Computed values

r²SCAN gives Ge2 Hf1 Mn2 (I4/mmm, no. 139) a magnetic moment per atom of 0.98 μB/atom. r2SCAN+D3(BJ) gives LiO8 (C2/m) a near-Fermi-level density of states (DOS, window half-width ≈ 0.2 eV) of 0.310 states/eV per atom. r2SCAN with HSE06 band edges predicts that a vacancy on the Cl sublattice (VCl) in alpha-copper(I) tetrachloroaluminate (in the growth that favours it most) has a formation energy with the Fermi level at midgap of 2.40 eV. EAM (force field) predicts that PtAu5 (Cmmm) has a lowest optical phonon frequency at Γ (imaginary shown as negative) of 65.09 cm-1. HSE06 gives Li4TiO4 (Cmcm) a calculated band gap E_g of 6.56 eV. r²SCAN predicts that Ba1 P3 Pd5 (Cmcm, no. 63) has an interband part of Im ε(ω) at a photon energy of 3 eV of 8.7 and an interband part of Im ε(ω) at a photon energy of 5 eV of 5.7. r2SCAN+U gives Mn4 O9 Ta2 (Cc, no. 9) a m_e* of 5.00 m0. r²SCAN predicts that CaIrZnGe2 (I-4m2) has a Zn quadrupolar coupling magnitude of 4.10 MHz, a highest NQR transition frequency for Zn of 1.23 MHz, an electric field gradient V_zz at Ge of -5.26 ×10²¹ V/m², an electric field gradient asymmetry η at the germanium nucleus of 0.68, a Ge quadrupolar coupling magnitude of 25.0 MHz and a highest NQR transition frequency for Ge of 4.00 MHz.